Simulation summary

| Compound | Symmetry | Theory | Result |
|---|---|---|---|
| Ba3ZnO | Pm-3m | r2SCAN+rVV10 | elastic constant (C11) 55.7 GPa; elastic constant (C12) 22.7 GPa; elastic constant (C44) 14.2 GPa |
| CsRbPtSe2 | Imm2 | r2SCAN+rVV10 | distance to the next valence band 0.80 eV |